Simulation summary

We ran HSE06 + SOC on holes in Bi3AlO6 (Cmc21) and found that its thermoelectric power at 300 K and a carrier density of 1e+18 cm⁻³ is 667 μV K⁻¹, its thermoelectric power at 300 K and a carrier density of 1e+19 cm⁻³ is 470 μV K⁻¹, its thermoelectric power at 300 K and a carrier density of 1e+20 cm⁻³ is 282 μV K⁻¹ and its thermoelectric power at 300 K and a carrier density of 1e+21 cm⁻³ is 133 μV K⁻¹. We ran r2SCAN + SOC on electron transport in CLuRh3 (Pm-3m, no. 221) (remark: The undoped crystal's own electrons and holes change the coefficient by 10 μV/K or more up to 10²¹ per cm³ at 300 K, up to 10²¹ at 600 K and up to 10²¹ at 900 K, and the second set's often at heavier doping and lower temperature too. Those values, of which some even have their sign reversed, hang on the overlap, and on giving electrons and holes the same relaxation time. r2SCAN can close a real gap. HSE06 gives these bands no gap) and found that its thermoelectric power at 300 K and a carrier density of 1e+18 cm⁻³ is -11 μV K⁻¹, its thermoelectric power at 300 K and a carrier density of 1e+19 cm⁻³ is -11 μV K⁻¹, its thermoelectric power at 300 K and a carrier density of 1e+20 cm⁻³ is -14 μV K⁻¹ and its thermoelectric power at 300 K and a carrier density of 1e+21 cm⁻³ is -18 μV K⁻¹. We ran r2SCAN + SOC on hole carriers in O12Sc6W (R-3, no. 148) and found that its thermoelectric power at 300 K and a carrier density of 1e+18 cm⁻³ is 664 μV K⁻¹, its thermoelectric power at 300 K and a carrier density of 1e+19 cm⁻³ is 467 μV K⁻¹, its thermoelectric power at 300 K and a carrier density of 1e+20 cm⁻³ is 285 μV K⁻¹ and its thermoelectric power at 300 K and a carrier density of 1e+21 cm⁻³ is 138 μV K⁻¹. We ran r2SCAN + SOC on hole carriers in MgTe2Zn (P-4m2, no. 115) and found that its thermoelectric power at 300 K and a carrier density of 1e+18 cm⁻³ is 500 μV K⁻¹, its thermoelectric power at 300 K and a carrier density of 1e+19 cm⁻³ is 306 μV K⁻¹, its thermoelectric power at 300 K and a carrier density of 1e+20 cm⁻³ is 134 μV K⁻¹ and its thermoelectric power at 300 K and a carrier density of 1e+21 cm⁻³ is 39 μV K⁻¹. We ran r2SCAN + SOC on electron transport in CaH4N2 (P2_1/c, no. 14) and found that its thermoelectric power at 300 K and a carrier density of 1e+18 cm⁻³ is -397 μV K⁻¹, its thermoelectric power at 300 K and a carrier density of 1e+19 cm⁻³ is -207 μV K⁻¹ and its thermoelectric power at 300 K and a carrier density of 1e+20 cm⁻³ is -65 μV K⁻¹. When hole carriers in B6O18Pb8Zn (R-3, no. 148) is calculated with HSE06 + SOC, the thermoelectric power at 300 K and a carrier density of 1e+18 cm⁻³ is 630 μV K⁻¹, the thermoelectric power at 300 K and a carrier density of 1e+19 cm⁻³ is 432 μV K⁻¹, the thermoelectric power at 300 K and a carrier density of 1e+20 cm⁻³ is 241 μV K⁻¹ and the thermoelectric power at 300 K and a carrier density of 1e+21 cm⁻³ is 83 μV K⁻¹. We ran HSE06 + SOC on holes in SrSiO3 (P-1) and found that its thermoelectric power at 300 K and a carrier density of 1e+18 cm⁻³ is 691 μV K⁻¹, its thermoelectric power at 300 K and a carrier density of 1e+19 cm⁻³ is 493 μV K⁻¹, its thermoelectric power at 300 K and a carrier density of 1e+20 cm⁻³ is 294 μV K⁻¹ and its thermoelectric power at 300 K and a carrier density of 1e+21 cm⁻³ is 93 μV K⁻¹. When hole carriers in Bi2BrO4Tm (P4/mmm, no. 123) is calculated with r2SCAN + SOC, the thermoelectric power at 300 K and a carrier density of 1e+18 cm⁻³ is 577 μV K⁻¹, the thermoelectric power at 300 K and a carrier density of 1e+19 cm⁻³ is 380 μV K⁻¹, the thermoelectric power at 300 K and a carrier density of 1e+20 cm⁻³ is 195 μV K⁻¹ and the thermoelectric power at 300 K and a carrier density of 1e+21 cm⁻³ is 77 μV K⁻¹. When electrons in Al2TeS2 (I41md) is calculated with HSE06 + SOC, the thermoelectric power at 300 K and a carrier density of 1e+18 cm⁻³ is -431 μV K⁻¹, the thermoelectric power at 300 K and a carrier density of 1e+19 cm⁻³ is -249 μV K⁻¹, the thermoelectric power at 300 K and a carrier density of 1e+20 cm⁻³ is -156 μV K⁻¹ and the thermoelectric power at 300 K and a carrier density of 1e+21 cm⁻³ is -63 μV K⁻¹. When electrons in K2Se2 (P-62m) is calculated with HSE06 + SOC, the thermoelectric power at 300 K and a carrier density of 1e+18 cm⁻³ is -484 μV K⁻¹, the thermoelectric power at 300 K and a carrier density of 1e+19 cm⁻³ is -291 μV K⁻¹, the thermoelectric power at 300 K and a carrier density of 1e+20 cm⁻³ is -131 μV K⁻¹ and the thermoelectric power at 300 K and a carrier density of 1e+21 cm⁻³ is -64 μV K⁻¹. When electron transport in AgInS4Zr (Imma, no. 74) is calculated with r2SCAN + SOC (remark: The undoped crystal's own electrons and holes change the coefficient by 10 μV/K or more up to 10¹⁸ per cm³ at 900 K, and the second set's often at heavier doping and lower temperature too. Those values hang on the gap, and on giving electrons and holes the same relaxation time. r2SCAN usually makes a gap too narrow. HSE06 gives these bands a gap of 1.45 eV), the thermoelectric power at 300 K and a carrier density of 1e+18 cm⁻³ is -383 μV K⁻¹, the thermoelectric power at 300 K and a carrier density of 1e+19 cm⁻³ is -196 μV K⁻¹, the thermoelectric power at 300 K and a carrier density of 1e+20 cm⁻³ is -66 μV K⁻¹ and the thermoelectric power at 300 K and a carrier density of 1e+21 cm⁻³ is -52 μV K⁻¹. We ran HSE06 + SOC on electron transport in F8SnSr2 (C2/m, no. 12) and found that its thermoelectric power at 300 K and a carrier density of 1e+18 cm⁻³ is -452 μV K⁻¹, its thermoelectric power at 300 K and a carrier density of 1e+19 cm⁻³ is -258 μV K⁻¹, its thermoelectric power at 300 K and a carrier density of 1e+20 cm⁻³ is -96 μV K⁻¹ and its thermoelectric power at 300 K and a carrier density of 1e+21 cm⁻³ is -23 μV K⁻¹. We ran r2SCAN + SOC on electron transport in Cu3OPSe3 (Cm, no. 8) (remark: The undoped crystal's own electrons and holes change the coefficient by 10 μV/K or more up to 10¹⁸ per cm³ at 600 K and up to 10¹⁹ at 900 K, and the second set's often at heavier doping and lower temperature too. Those values hang on the gap, and on giving electrons and holes the same relaxation time. r2SCAN usually makes a gap too narrow. HSE06 gives these bands a gap of 1.28 eV) and found that its thermoelectric power at 300 K and a carrier density of 1e+18 cm⁻³ is -330 μV K⁻¹, its thermoelectric power at 300 K and a carrier density of 1e+19 cm⁻³ is -152 μV K⁻¹, its thermoelectric power at 300 K and a carrier density of 1e+20 cm⁻³ is -76 μV K⁻¹ and its thermoelectric power at 300 K and a carrier density of 1e+21 cm⁻³ is -38 μV K⁻¹. We ran HSE06 + SOC on hole carriers in Rb2S2 (P-62m, no. 189) and found that its thermoelectric power at 300 K and a carrier density of 1e+18 cm⁻³ is 726 μV K⁻¹, its thermoelectric power at 300 K and a carrier density of 1e+19 cm⁻³ is 529 μV K⁻¹, its thermoelectric power at 300 K and a carrier density of 1e+20 cm⁻³ is 336 μV K⁻¹ and its thermoelectric power at 300 K and a carrier density of 1e+21 cm⁻³ is 167 μV K⁻¹. We ran r2SCAN + SOC on electrons in BaSb2B2O7 (R32) and found that its thermoelectric power at 300 K and a carrier density of 1e+18 cm⁻³ is -592 μV K⁻¹, its thermoelectric power at 300 K and a carrier density of 1e+19 cm⁻³ is -394 μV K⁻¹, its thermoelectric power at 300 K and a carrier density of 1e+20 cm⁻³ is -196 μV K⁻¹ and its thermoelectric power at 300 K and a carrier density of 1e+21 cm⁻³ is -38 μV K⁻¹. We ran HSE06 + SOC on hole carriers in Cu3SeTe3V (R3m, no. 160) and found that its thermoelectric power at 300 K and a carrier density of 1e+18 cm⁻³ is 383 μV K⁻¹, its thermoelectric power at 300 K and a carrier density of 1e+19 cm⁻³ is 194 μV K⁻¹, its thermoelectric power at 300 K and a carrier density of 1e+20 cm⁻³ is 66 μV K⁻¹ and its thermoelectric power at 300 K and a carrier density of 1e+21 cm⁻³ is 43 μV K⁻¹.